Calculated properties

- monoclinic Ta$_2$Zr$_5$La$_3$ [Pm]: r2SCAN (remark: the magnetic order is undecided) magnetic moment 0.04 μB per formula unit
- monoclinic MoOCl$_2$ [C2/m]: HSE06 (remark: in its own antiferromagnetic order) total spin moment 0.00 μB per formula unit